DFT results

LiAlTe₂ (I4̄2d) by r²SCAN -> unit-cell volume (Z = 4) 482.6 Å³
Na₂GaCrF₈ (Cmmm) by r²SCAN+U -> unit-cell volume 299.3 Å³, number of atoms in the cell 24
ZnCrS2 (Pm) by r²SCAN -> unit-cell volume 159.7 Å³, number of atoms in the cell 8
InAl₃P₂Sb₂ (R3m) by HSE -> unit-cell volume (hexagonal axes) 624.5 Å³, number of atoms in the cell 24, volume per atom 26.02 Å³
WCl₃ (R3̄) by r²SCAN+U+rVV10 -> unit-cell volume (hexagonal axes) 575.3 Å³, number of atoms in the cell 24
SnSTe (P3m1) by rVV10 -> unit-cell volume (6 atoms) 167.9 Å³
Pb3SnS4 (Cmmm) by r²SCAN -> unit-cell volume (16 atoms) 418.4 Å³
Sr₂CaAg (P4mm) by SevenNet-0 (machine-learned potential) -> unit-cell volume 156.3 Å³, number of atoms in the cell 4, volume per atom 39.06 Å³
As₂P₂S₄ (P2₁/c) by r²SCAN -> unit-cell volume 854.1 Å³, number of atoms in the cell 32
LuNbO₄ (P2₁) by GGA-PBE -> unit-cell volume 141.5 Å³, number of atoms in the cell 12, volume per atom 11.79 Å³
Si₃P₄ (P6₃/m) by GGA-PBE -> unit-cell volume 304.8 Å³, number of atoms in the cell 14
MgPt₅ (Cmmm) by GGA-PBEsol -> unit-cell volume 179.6 Å³, number of formula units Z 2
YSn₂TaN₄ (P3m1) by r²SCAN+rVV10 -> unit-cell volume 122.8 Å³, number of formula units Z 1
Hf6PdSb (Pm-3) by r²SCAN -> unit-cell volume 164.7 Å³, number of formula units Z 1
MgZnSn2O6 (R3) by MACE-MPA-0 (machine-learned potential) -> unit-cell volume (hexagonal axes) 353.8 Å³, number of atoms in the cell 30
Ti₅VC₃N₃ (P3m1) by r²SCAN+SOC -> unit-cell volume 115.4 Å³, number of formula units Z 1
RuNi₃Si₄ (R3) by GGA-PBEsol -> unit-cell volume (hexagonal axes) 278.2 Å³, number of formula units Z 3, volume per atom 11.59 Å³
Mg₂CdZnSe₄ (Amm2) by GGA-PBEsol -> unit-cell volume 410.3 Å³, number of formula units Z 2, volume per atom 25.64 Å³
LuRh3B (Pm-3m) by LDA -> unit-cell volume (5 atoms) 68.65 Å³
Re₁₀Ga₁₁Si₉ (P1) by r²SCAN -> unit-cell volume 410.1 Å³, number of formula units Z 1, volume per atom 13.67 Å³
molysite (FeCl3) (R-3) by rev-vdW-DF2 (remark: not the ground state) -> unit-cell volume (hexagonal axes, 24 atoms) 544.9 Å³, volume per atom 22.71 Å³
MnAuGa (P6₃/mmc) by GGA-PBEsol -> unit-cell volume 91.18 Å³, number of formula units Z 2
CaAgAl (Pnma) by r²SCAN -> unit-cell volume 265.0 Å³, number of atoms in the cell 12, volume per atom 22.08 Å³
InGa₂B₂Sb₅ (R3m) by r²SCAN -> unit-cell volume (hexagonal axes, 30 atoms) 768.4 Å³